DFT results

DFT (PBEsol) predicts that Ga1 N2 Si1 Ti4 (P-6m2) has a minimum optical phonon frequency ω_min at the Γ point (imaginary modes negative) of 108.1 cm⁻¹, an e-ph resistivity at 300 K (I ∥ ab) of 18.83 μΩ·cm, a phonon contribution to the c-axis resistivity at 300 K of 41.15 μΩ·cm, a dimensionless electron–phonon coupling λ_el-ph of 0.341 and a mean free path of electrons at 300 K of 6.285 nm.

DFT (r2SCAN) gives CaMgYWO6 (Cm) a minimum optical phonon frequency ω_min at the Γ point (imaginary modes negative) of 123.5 cm⁻¹.

PET-MAD-S 1.6 (machine-learned potential) gives TaNb3V4Al4 (Pmm2) (+0.5% biaxial strain in the (001) plane) a minimum optical phonon frequency ω_min at the Γ point (imaginary modes negative) of 78.12 cm⁻¹.

BEEF-vdW predicts that stannite-type Cu2ZnGeSe4 has a minimum optical phonon frequency ω_min at the Γ point (imaginary modes negative) of 50.97 cm⁻¹.

DFT (r2SCAN) predicts that Hf1 Nb5 (Cmmm) (pressure: 7.5 GPa) has a minimum optical phonon frequency ω_min at the Γ point (imaginary modes negative) of 87.92 cm⁻¹.

DFT (r2SCAN) gives Cs4 Cu1 O2 Rb1 Se1 (P4/mmm) a minimum optical phonon frequency ω_min at the Γ point (imaginary modes negative) of 19.40 cm⁻¹.

hybrid DFT (HSE06) predicts that MoPt2 (Immm) (-3% uniaxial strain along [010]) has a minimum optical phonon frequency ω_min at the Γ point (imaginary modes negative) of 118.8 cm⁻¹.

DFT (LDA) predicts that Ba1 Cd1 Pt4 (F-43m) has a minimum optical phonon frequency ω_min at the Γ point (imaginary modes negative) of 63.40 cm⁻¹.